orthorhombic Ga3Rh2Sr [Cmcm] by r2SCAN => bandwidth of hyperbolic dispersion 0.00 eV, average interband ε₂ between 800 and 2500 nm 41